Computed values

crystal & space group & case & method & remark & result \\
\hline
niobium trisulfide-HP & - & - & r2SCAN+D4 & - & bulk modulus K 43 GPa \\
Ta2Sn4Pt2PSe15 & Cm & close pair & rVV10 & - & density of states within about 0.4 eV of the Fermi energy 0.361 states/eV per atom \\
Hg$_{2}$GeSiP$_{4}$ & I$\bar{4}$ & - & r²SCAN & - & electron Fröhlich coupling constant 0.144; binding energy of the electron polaron 3.5 meV; electron effective mass including polaronic renormalisation 0.091 m_e; dimensionless Fröhlich hole–phonon coupling constant 0.242; polaronic binding energy of a hole 6.0 meV; mean LO phonon frequency ω$_{LO}$ 25 meV \\
thortveitite (scandium disilicate) & - & Sc 2p XPS peak, reference: scandium, in space group 194 & r²SCAN & - & E$_{B}$ measured from E$_{VBM}$ 399.18 eV; binding energy shift ΔE$_{B}$ 0.88 eV; initial-state CLS -2.09 eV; screening correction to the initial-state core-level shift 2.97 eV \\
Y$_{2}$Ni$_{6}$SiB & R$\bar{3}$m & - & r²SCAN & - & C11 210 GPa; C12 110 GPa; C13 129 GPa; C33 207 GPa; C44 71.1 GPa; C14 -25.7 GPa \\
La$_{3}$ZnGaSe$_{7}$ & P6$_{3}$ & V$_\text{Ga}$ center & r2SCAN+rVV10 with HSE06 band edges & further charges may be stable & zero-phonon line for electron capture in charge state -2 1.32 eV; Franck–Condon shift for electron capture at charge -2 0.42 eV; avg. phonon energy (e⁻ capture at q = -2) 16 meV; lower bound on the electron–phonon coupling strength (Huang–Rhys S) for electron capture at defect charge -2 27.2; classical electron capture barrier ΔE$_{b}$ (initial charge -2) 0.47 eV; PL band maximum ħω_max for radiative capture of a CBM electron in charge state -2 0.90 eV \\
La$_{4}$Ru$_{2}$Ag$_{3}$ & C2/c & - & r²SCAN & - & density of states at the Fermi level 0.78 per eV per atom \\
CsNi(SCN)$_{3}$ & P2$_{1}$/c & - & r²SCAN & - & C11 50.9 GPa; C12 8.3 GPa; C13 9.8 GPa; C22 19.6 GPa; C23 7.8 GPa; C33 36.9 GPa \\
SiS2 & P21/c & - & r2SCAN+D3(BJ) & - & average bond length from Si to its 4 closest atoms 2.133 Å \\
In$_{4}$Ga$_{2}$P$_{3}$As$_{3}$ & P3m1 & - & PBEsol & doubtful: differences from other cells or methods may come from unequal k-meshes, smearings or other settings & frequency of the lowest Γ-point optical mode (negative values denote imaginary frequencies) 30.83 cm^-1 \\
Sc$_{3}$Pd & Pnma & - & r²SCAN & - & d$_{NN}$(Sc–Pd) 2.67 Å \\
IrGeTe4 & P2/m & - & r2SCAN+rVV10 & - & bulk modulus K 61 GPa \\
(0001) ThCoGa surface & P$\bar{6}$2m & Co$_{2}$Ga$_{3}$-terminated, with Th$_{3}$Co beneath & r²SCAN & - & work function Φ 4.38 eV \\
Ba$_{4}$Mn$_{3}$O$_{10}$ & Cmce & - & HSE06 (on a learned potential's structures, which DFT didn't relax again where its forces were small, with any size correction from that potential's own relaxations, and in HSE06's lattice) & - & O vacancy migration barrier for 3D diffusion (HSE06) 2.54 eV \\
BaAgAuIn & R3m & - & r²SCAN & - & 5d-projected local density of states at the Fermi level per eV per barium atom 0.59; 4d-projected local density of states at the Fermi level per eV per silver atom 0.063; 5d-projected local density of states at the Fermi level per eV per gold atom 0.097; 5s-projected local density of states at the Fermi level per eV per indium atom 0.048; 5p-projected local density of states at the Fermi level per eV per indium atom 0.99 \\
Si$_{22.9}$Ca$_{10.7}$Zr$_{3.3}$O$_{63.1}$ glass & - & - & r2SCAN+rVV10 & a learned potential made the glass & mass density (ρ) 2.79 g/cm³ \\
Ba$_{2}$Sr$_{2}$SnGeS$_{8}$ & Pm & - & rVV10 & - & calculated minimum direct band gap 2.339 eV \\
Fe$_{3}$Co$_{4}$ & R$\bar{3}$m & - & r²SCAN & - & unscreened plasma frequency 6.50 eV; square root of the mean-square Fermi velocity 5.20 ×10⁵ m/s; ρλ 8.69 ×10⁻¹⁶ Ω m²; smallest principal plasma frequency 6.30 eV; ħω_p (max) 6.60 eV; electrical resistivity times electron mean free path (ρ·λ) for transport along the best axis 8.32 ×10⁻¹⁶ Ω m² \\
(011) Y$_{2}$Rh$_{2}$CuSi$_{3}$ surface & Amm2 & terminated by half a plane of Y, with Rh, Si and Cu beneath & r²SCAN & - & work function Φ 3.66 eV \\
Ba2NiCoN2 & Pmmm & - & HSE06 & - & calculated band gap E$_{g}$ 0.00 eV \\
Mn$_{3}$Pd$_{7}$ & C2/m & - & r²SCAN & - & calculated density 10.17 g/cm³; formation energy with respect to competing phases 8 meV atom⁻¹; energy of cohesion 4.25 eV per atom; total density of states (TDOS) at E$_{F}$ 0.51 per eV per atom \\
Al$_{5}$AsSe$_{4}$ & Immm & - & MACE-MPA-0 (machine-learned potential) & - & bulk modulus K 59 GPa \\
(NH$_{4}$)$_{2}$VOF$_{4}$ & Pna2$_{1}$ & - & r2SCAN+U+rVV10 & - & C11 50.6 GPa; C12 29.1 GPa; C13 20.0 GPa; C22 63.6 GPa; C23 28.7 GPa; C33 67.6 GPa \\
HfNi$_{5}$ & Cmmm & +1.5% biaxial strain parallel to (100) & HISS & - & calculated band gap E$_{g}$ 0.00 eV \\
fluorite americium dioxide & - & +1.5% biaxial strain parallel to (001) & r²SCAN & - & largest local magnetic moment (spin contribution) 5.366 μB; elastic strain energy 6.607 meV atom⁻¹; ⟨σ$_{∥}$⟩ (tension positive) 5.683 GPa \\
CaMg$_{3}$SiN$_{4}$ & I4$_{1}$/a & Mg$_\text{Ca}$ center, at the chemical potential limit most favorable to the defect & r2SCAN with HSE06 band edges & - & formation energy at the VBM for charge state 0 0.88 eV; formation energy at the VBM for charge state -1 4.72 eV; formation energy at the VBM for charge state -2 9.12 eV \\
Fe$_{3}$Rh$_{2}$Pt & P4/mmm & - & HSE06 & - & calculated band gap E$_{g}$ 0.00 eV \\
RbRhSe$_{2}$ & R$\bar{3}$m & - & PBEsol & - & hole eff. mass (directional harmonic avg.) 1.020 m_e; VRH shear modulus G 31.07 GPa; polycrystalline Young's modulus (Hill) 79.19 GPa; elastic constant C$_{11}$ 124.8 GPa; elastic constant C$_{12}$ 38.34 GPa \\
ZnAlAsS & Pmn2$_{1}$ & - & r²SCAN & - & formation energy per atom -0.80 eV per atom \\
Ti4Rh5Al & P4/mmm & - & r²SCAN & - & formation energy per atom -0.88 eV per atom \\
cesium tetrathioarsenate (Cs$_{3}$AsS$_{4}$) & Pnma & N$_\text{S}$ center, Wyck. 4c, x/a = 0.21, y/b = 0.25, z/c = 0.75 & r2SCAN+rVV10 with HSE06 band edges & - & ZPL energy for hole capture by the -1 charge state 2.06 eV; relaxation energy E$_{rel}$ (hole capture, initial charge -1) 0.96 eV; peak emission energy E$_{em}$ for hole capture at charge -1 (if radiative) 1.10 eV; emission bandwidth at room temperature for hole capture by a center of charge -1 0.56 eV \\
YPd$_{2}$Ga$_{3}$ & P6/mmm & - & r²SCAN & - & volume per atom 17.3 Å³/atom \\